Simulation summary

hexagonal BaMnO3 [P6_3mc, No. 186], on the r2SCAN+U structure by HISS => calculated Eg 4.56 eV
BaMgAsF [P4/nmm] by GW (G0W0@r2SCAN) => calculated minimum direct band gap 2.637 eV
TiTaW4 [Cmmm] by r²SCAN => σ_abs/V for a small spherical nanoparticle in water at λ = 400–700 nm 11 μm²/μm³, σ_abs/V for a small spherical nanoparticle in water at λ = 700–1350 nm 4.3 μm²/μm³
HgZn7S7Se [P3m1] by r²SCAN => crystallographic density Dx 4.840 g cm⁻³, average nearest-neighbor distance ⟨dNN⟩ 2.352 Å, unit cell dimension a 3.858 Å, length of lattice vector c 25.59 Å, average distance from the Hg site to its 4 nearest neighbors 2.584 Å